{"formula": "V4AlC2", "sg": "Cmcm", "xc": "r2SCAN", "bulk modulus [GPa]": 213}
{"formula": "La-Pt-Au compound La2PtAu2", "sg": "C2/m", "xc": "r2SCAN", "bulk modulus [GPa]": 66}
{"formula": "Fe5Sb(PO4)6", "sg": "P1", "xc": "r2SCAN+U", "bulk modulus [GPa]": 141}
{"formula": "La2Ir4GaP3", "sg": "P-4m2", "xc": "r2SCAN", "bulk modulus [GPa]": 181}